DFT results

## BeZn3S4 in I-42m
DFT-r2SCAN results
volume of the unit cell (Z = 2): 290.3 Å³

## Cr₂(SO₄)₃ in R3̄
BEEF-vdW results
volume of the unit cell (hexagonal axes): 1312 Å³
number of formula units Z: 6
volume per atom: 12.86 Å³

## In2PAs in P-4m2
DFT-PBEsol results
volume of the unit cell (4 atoms): 107.1 Å³

## BAl3P3Sb in P3m1
DFT-HSE06 results
volume of the unit cell (8 atoms): 161.5 Å³

## Cd₃Zn₃S₅Te in P3m1
PET-OMAD-S (machine-learned potential) results
volume of the unit cell (12 atoms): 280.1 Å³

## LiIn2Ga2As3Se2 in I-4m2
r2SCAN+rVV10 results
volume of the unit cell (20 atoms): 497.0 Å³
volume per atom: 24.85 Å³

## Al3GaNAs3 in Cm
SevenNet-0 (machine-learned potential) results
volume of the unit cell (Z = 2): 315.7 Å³

## Cs₂CaClI₃ in Immm
DFT-PBEsol results
volume of the unit cell (14 atoms): 621.3 Å³

## L12 Ag₃In
HSE12 results
volume of the unit cell (Z = 1): 74.48 Å³

## ordered ZnS₀.₄Se₀.₆ in Imm2
DFT-PBEsol results
volume of the unit cell: 420.8 Å³
number of atoms in the cell: 20
volume per atom: 21.04 Å³

## hcp Au
SevenNet-l3i5 (machine-learned potential) results
volume of the unit cell (2 atoms): 36.36 Å³

## ScHfZr₂N₄ in P2/m
SevenNet-l3i5 (machine-learned potential) results
volume of the unit cell (8 atoms): 95.33 Å³
volume per atom: 11.92 Å³

## RuCoPdNi in Pmmm
MACE-MPA-0 (machine-learned potential) results
volume of the unit cell: 51.79 Å³
number of formula units Z: 1

## MgTiVB₂N₂ in R3m
DFT-r2SCAN results
volume of the unit cell (hexagonal axes): 187.7 Å³
number of formula units Z: 3
volume per atom: 8.940 Å³

## Li₂PbS₃ in Imm2
PET-MAD-S 1.6 (machine-learned potential) results
volume of the unit cell (Z = 2): 278.2 Å³
volume per atom: 23.18 Å³

## Tl2HfBr6 in C2/m
DFT-r2SCAN results
volume of the unit cell: 597.0 Å³
number of formula units Z: 2